Values from experiment

When CeNi9Ge4 (C/T at 80 mK, non-Fermi-liquid, still temperature dependent, 0.08 K) is measured, the Sommerfeld coefficient is 5502 mJ/(mol K²). When Ti0.77Mo0.23 (β) is measured, the Sommerfeld coefficient is 7.1 mJ/(mol K²).